We ran DFT (PBEsol) on Ge3Ta2Zr [P-3m1] and found that its unit cell volume (Z = 1) is 109.8 Å³ and its volume per atom is 18.30 Å³.